When a (110)-oriented cubic ZnTa2N4 surface (Fd-3m) (outermost layer half a layer of Ta, subsurface N, from the bulk band edges) is calculated with hybrid DFT (HSE06), the surface ionization potential is 4.5 eV.
We ran hybrid DFT (HSE06) on a (102)-oriented monoclinic C12H10O2PbS2 surface (P21/c) (outermost layer half a layer of H, subsurface half a layer of H, half a layer of HC, half a layer of C, half a layer of CS, half a layer of C, half a layer of C, half a layer of O, half a layer of PbH2C2, half a layer of O, half a layer of C, half a layer of C, half a layer of CS, half a layer of C, half a layer of HC, half a layer of H, half a layer of H and H, from the bulk band edges) and found that its surface ionization potential is 5.3 eV.
We ran hybrid DFT (HSE06) on the (10-11) facet of rhombohedral cesium nonachlorodithallate(III) (R-3c) (outermost layer Cl (out of CsCl3), subsurface CsCl2 (out of CsCl3) and Tl, from the bulk band edges) and found that its surface ionization potential is 8.2 eV.
We ran r2SCAN+rVV10 on a (210)-oriented cubic ordered Hg0.25Cd0.75Te surface (P-43m) (outermost layer Hg (out of HgCd), subsurface half a layer of Te, half a layer of Cd and 2 Te, from the bulk band edges) and found that its surface ionization potential is 5.2 eV.
We ran DFT (r2SCAN) on a (110)-oriented monoclinic LaGaTiO5 surface (C2/c) (outermost layer O, subsurface LaGaO, from the bulk band edges) and found that its surface ionization potential is 6.9 eV.
When a (110)-oriented cubic CaCuBi surface (F-43m) (7.0 Å thick film) is calculated with DFT (PBEsol), the surface ionization potential is 3.9 eV.
We ran r2SCAN+rVV10 on a (102)-oriented tetragonal NbV3O10 surface (P-4m2) (outermost layer O (out of VO), subsurface O (out of NbO3), half a layer of O, VO2 (out of VO3), V and VO, from the bulk band edges) and found that its surface ionization potential is 8.0 eV.
We ran r2SCAN+rVV10 on the (100) facet of orthorhombic PaO(BO3) (Pmma) and found that its surface ionization potential is 7.3 eV.
We ran r2SCAN+rVV10 on a (001)-oriented monoclinic ordered ZnSnSb0.5As1.5 surface (C2) (outermost layer half a layer of Sb, subsurface Zn, from the bulk band edges) and found that its surface ionization potential is 4.5 eV.
We ran HISS+SOC on a (010)-oriented monoclinic ordered In0.5Al0.5P0.5Sb0.5 surface (Cc) (8.5 Å thick film) and found that its surface ionization potential is 5.6 eV.
We ran DFT (r2SCAN) on a (100)-oriented orthorhombic Fe2GeO5 surface (Ima2) and found that its surface ionization potential is 6.6 eV.
When a (001)-oriented monoclinic La2Si3O9 surface (C2/m) (outermost layer half a layer of O, subsurface 2 O and Si, from the bulk band edges) is calculated with DFT (r2SCAN), the surface ionization potential is 6.9 eV.
We ran hybrid DFT (HSE06) on a (010)-oriented orthorhombic ordered Cd0.5Zn0.5S surface (Pmc21) (outermost layer S, subsurface Zn, from the bulk band edges) and found that its surface ionization potential is 6.8 eV.
We ran DFT (r2SCAN) on the (010) surface of Ca5P8 (C2/m) (ending in Ca over Ca and 2 P, from the bulk band edges) and found that its surface ionization potential is 3.6 eV.
We ran DFT (r2SCAN) on a (0001)-oriented hexagonal SrBi2O6 surface (P63/mcm) (outermost layer half a layer of Sr, subsurface 3 O, from the bulk band edges) and found that its surface ionization potential is 5.5 eV.
When the (111) surface of Ba2Pt3O8 (C2/m) (ending in O over PtO, from the bulk band edges) is calculated with DFT (r2SCAN), the surface ionization potential is 4.6 eV.
We ran hybrid DFT (HSE06) on the (100) surface of ZnNiP4O12 (C2/c) (ending in O (out of PO) over half a plane of Ni, O, P (out of PO) and O, from the bulk band edges) and found that its surface ionization potential is 9.7 eV.
We ran DFT (r2SCAN) on a (10-11)-oriented rhombohedral Ba3Ho4O9 surface (R32) (outermost layer O, subsurface O and Ba, from the bulk band edges) (remark: 4f levels left out) and found that its surface ionization potential is 4.8 eV.
When a (010)-oriented triclinic Cs2Li2SnO4 surface (P-1) is calculated with DFT (r2SCAN), the surface ionization potential is 4.1 eV.
We ran DFT (r2SCAN) on a (100)-oriented orthorhombic CsAsCl4 surface (Pbcm) and found that its surface ionization potential is 6.5 eV.
When a (11-20)-oriented trigonal ordered In0.5Al0.5P0.25As0.75 surface (P3m1) (8.2 Å thick film) is calculated with hybrid DFT (HSE06), the surface ionization potential is 5.7 eV.
When a (100)-oriented tetragonal NaTbO2 surface (I41/amd) is calculated with DFT (r2SCAN) (remark: 4f levels left out), the surface ionization potential is 4.6 eV.
We ran DFT (r2SCAN) on the (110) surface of MgZn2S3 (Cmc21) (ending in Zn2S2 over MgZnS2, from the bulk band edges) and found that its surface ionization potential is 6.6 eV.
We ran DFT (r2SCAN) on the (100) surface of Gd2SiO5 (P21/c) (ending in O over Gd, O and SiO, from the bulk band edges) and found that its surface ionization potential is 6.1 eV.